Computed values

Task: estimate the PBEsol result for the (101) surface of CrPt (P4/mmm) (13.0 Å film) (remark: not the ground state; doubtful: the cells may be in different spin or electronic states, so their differences needn't come from the stated change).
Answer: work function Φ 5.2 eV

Q: What does r2SCAN give for the (101) face of tetragonal EuC2 (I4/mmm) (a half-occupied layer of C termination above a half-occupied layer of C and Eu)?
A: The work function Φ is 5.3 eV.

Task: estimate the r2SCAN result for the (001) face of Ruddlesden–Popper Ru2Sr3O7 (Ccce) (2 O termination above Sr3Ru2O3).
Answer: work function Φ 3.9 eV

Q: What does r2SCAN give for the (010) face of orthorhombic Ga2PdEr (Cmcm)?
A: The work function Φ is 4.4 eV.